Calculated properties

## SrYCuS3 (#62)
DFT-r2SCAN results
mean Sr Bader volume: 18.7 Å3
mean Y Bader volume: 14.1 Å3
mean Cu Bader volume: 13.3 Å3
mean S Bader volume: 28.3 Å3

## C17H11NO (#7)
r²SCAN+rVV10 results
mean C Bader volume: 10.4 Å3
mean H Bader volume: 6.5 Å3
mean O Bader volume: 14.7 Å3
mean N Bader volume: 21.5 Å3

## Sc3CrMn8 (P1)
DFT-r2SCAN results
mean Sc Bader volume: 12.1 Å3
mean Cr Bader volume: 17.2 Å3
mean Mn Bader volume: 18.4 Å3

## Y4ZrP5 (#139)
DFT-r2SCAN results
mean Y Bader volume: 14.7 Å3
mean Zr Bader volume: 14.8 Å3
mean P Bader volume: 29.1 Å3